Formula  Symmetry  Method  Interlayer sliding barrier [meV Å⁻²]
monoclinic gadolinium iodide  No. 12  r2SCAN+rVV10  1.29